Computed values

Calculations on H_i in C3Hf2Mo (P-3m1, no. 164) with DFT (r2SCAN) (remark: in a cell of 18 atoms) yield a H binding energy (one added atom) of -0.73 eV and an effective volume of one added hydrogen atom of 6.0 Å^3.